* RbSnS3 in P-1: r²SCAN+rVV10 distance to the convex hull 9 meV atom⁻¹, cohesive energy Ec 3.54 eV per atom, mass density 3.56 g/cm³, heat of formation with spin-orbit effects included -0.837 eV per atom
* KPbMnCl6 in C2/c: r²SCAN+U+rVV10 formation energy per atom -1.48 eV per atom
* CaMgZn in Pnma: r2SCAN meta-GGA ρλ along the worst axis 19.9 ×10⁻¹⁶ Ω m²
* Au2RuTe3 in Pm: r²SCAN+rVV10 mass density 10.49 g/cm³, decomposition energy ΔEd (compound minus competing phases) 52 meV atom⁻¹, cohesive energy Ec 3.82 eV per atom, DOS at the Fermi level 0.18 per eV per atom
* AgBS2 in I-42d: r2SCAN meta-GGA net magnetic moment μ 0.00 μ_B/atom
* KZn2ScO4 in R-3m, temperature: 300: Boltzmann equation in PET-MAD, on a structure that the potential relaxed and DFT didn't average phonon thermal conductivity at 300 K from Boltzmann transport with an ML potential 13.34 W/m-K, κph at 300 K along the most thermally conductive direction, from the BTE using a machine learning potential (MLP) 17.36 W/m-K, smallest principal value of the MLIP-based BTE lattice thermal conductivity tensor at 300 K 5.32 W/m-K, ratio of maximum to minimum directional lattice thermal conductivity at 300 K from the Boltzmann transport equation with a machine learning interatomic potential 3.27, mean lattice contribution to the thermal conductivity at 300 K with all elements monoisotopic (Boltzmann equation, machine-learnt potential) 13.78 W/m-K, mean relative phonon linewidth at 300 K (BTE, machine-learning potential) 1.79 %
* K3MoO4 in P-1: r²SCAN+U mass density 3.33 g/cm³, decomposition energy ΔEd (compound minus competing phases) -8 meV atom⁻¹
* beta-Cr2N in P-31m, ε = -2.4% along [0001], all other strain components zero: r2SCAN meta-GGA avg. NN distance rNN 1.900 Å, shortest Cr–X distance (X in the first shell) 1.894 Å, maximum first-shell bond length around chromium 1.922 Å
* Na3MoO4Cl in P4/nmm: PBE0 theoretical smallest valence-to-conduction band separation at the same k-point 6.86 eV
* SrAg6In6 in Immm: r2SCAN meta-GGA main component Vzz of the EFG tensor at Sr -1.18 ×10²¹ V/m², η of the EFG at Sr 0.19, absolute value of eQV_zz/h at the strontium nucleus 8.69 MHz, highest NQR transition frequency for Sr 1.44 MHz
* V2O3F in Cmcm: r²SCAN+U effective hole mass parallel to b 1.5 mₑ, hole effective mass along the a axis 2.5 mₑ, hole effective mass along the c axis 7.4 mₑ
* amorphous SiO2/largely crystalline HfO2 with a mixed oxide layer of 75% U and 25% Te: r2SCAN meta-GGA (remark: a learned potential made the glass) threshold voltage shift ΔVth -0.305 V, increase in stack thickness 4.033 Å, energy per cation relative to the crystalline oxide 0.142 eV
* Pd12AuIn3 in P4/mmm: r2SCAN meta-GGA mean density of states in a window of roughly ±0.4 eV centred on EF 0.732 states/eV per atom
* V2AuC in R3m: HSE06 hybrid DFT formation energy per atom -0.44 eV per atom
* C2H9N4NaO3S in P-1: r²SCAN+rVV10 C 2p electron count per atom (filled states) 2.7, normalized first moment of the occupied C 2p projected density of states about the VBM -5.85 eV, O 2p electron count per atom (filled states) 5.0, normalized first moment of the occupied O 2p projected density of states about the VBM -4.13 eV, N 2p electron count per atom (filled states) 3.1, normalized first moment of the occupied N 2p projected density of states about the VBM -4.91 eV
* AlMoO4 in C2/m: r2SCAN meta-GGA volume per atom 9.8 A^3/atom
* monoclinic HfO2 in P21/c, S_O–Ti_Hf complex: HSE06 hybrid DFT (remark: S_O–Ti_Hf(+6) may not be converged; the host may rearrange around S_O–Ti_Hf(+6)) total magnetic moment in charge state +6 0 μ_B
* NaLiSn2S4 in Fmm2: r2SCAN meta-GGA DOS at the Fermi level 0.14 per eV per atom
* Cu6MnTaS8 in F-43m: r2SCAN meta-GGA K0 43 GPa
* FeNi3 in P63/mmc: r2SCAN meta-GGA formation energy per atom -0.12 eV per atom
* Mg2TeS4 in Fdd2: r2SCAN meta-GGA Te 5s electron count per atom (filled states) 1.9, normalized first moment of the occupied Te 5s projected density of states about the VBM -11.46 eV, Te 5p electron count per atom (filled states) 3.0, S 3p electron count per atom (filled states) 5.0, normalized first moment of the occupied S 3p projected density of states about the VBM -2.66 eV
* MgGeN2 in R-3m, uniaxially strained by -0.5% along [11-20]: GGA-PBEsol unit-cell edge length a 2.964 Å, c-axis lattice parameter 14.92 Å, mass density 5.504 g/cm³, avg. NN distance rNN 2.073 Å, shortest Ge–X distance (X in the first shell) 2.034 Å, maximum first-shell bond length around germanium 2.046 Å [experiment: unstrained MgGeN2 (Pna21): density 4.41 g/cm³ (X-ray density, X-ray powder diffraction)]
* Sn3S5Se in Cm: rev-vdW-DF2 theoretical E_gap 1.05 eV
* Y2Pt8P in Amm2: r2SCAN meta-GGA imaginary part of the interband dielectric function at 0.5 eV 73, imaginary part of the interband dielectric function at 0.75 eV 48, imaginary part of the interband dielectric function at 1 eV 47, imaginary part of the interband dielectric function at 1.25 eV 43, imaginary part of the interband dielectric function at 1.5 eV 35, imaginary part of the interband dielectric function at 2 eV 23